DFT results

According to DFT (r2SCAN), lithium lead iridium chloride (Li2PbIrCl8) (space group No. 10) has a unit cell volume of 281.4 Å³, a number of formula units Z of 1 and a volume per atom of 23.45 Å³.
According to DFT (r2SCAN), lanthanum niobium oxide (La3NbO7) (space group No. 63) has a unit cell volume of 657.2 Å³, a number of atoms in the cell of 44 and a volume per atom of 14.94 Å³.
According to DFT (r2SCAN), neodymium gadolinium aluminum oxide (Nd3GdAl4O12) (space group No. 6) has a unit cell volume (20 atoms) of 210.8 Å³.
At the BLYP level, C14 TiZn2 shows a unit cell volume (Z = 4) of 184.0 Å³.
According to r2SCAN+rVV10, barium lanthanum sulfide (BaLa3S4) (space group No. 194) has a unit cell volume (16 atoms) of 427.2 Å³ and a volume per atom of 26.70 Å³.
At the DFT-PBEsol level, Cu2GeMgTe4 (space group No. 121) shows a unit cell volume of 445.5 Å³ and a number of atoms in the cell of 16.
According to DFT-PBEsol, rock salt lanthanum monosulfide has a unit cell volume of 195.8 Å³ and a number of atoms in the cell of 8.
According to DFT-PBE, Ge4Si3Sn (space group No. 6) has a unit cell volume of 190.8 Å³, a number of formula units Z of 1 and a volume per atom of 23.85 Å³.
At the DFT-PBEsol level, sodium actinium osmium selenide (NaAc2OsSe6) (space group No. 225) shows a unit cell volume of 989.1 Å³ and a number of atoms in the cell of 40.
According to DFT-PBEsol, HfGaAl2 (space group Fmmm) has a unit cell volume of 271.6 Å³ and a number of formula units Z of 4.
According to PET-OMat-S (machine-learned potential), Na3P (space group P6/mmm) has a unit cell volume (Z = 1) of 124.4 Å³.
According to PBE+D3, copper tin oxide (CuSn3O4) (space group No. 25) has a unit cell volume of 142.0 Å³, a number of atoms in the cell of 8 and a volume per atom of 17.75 Å³.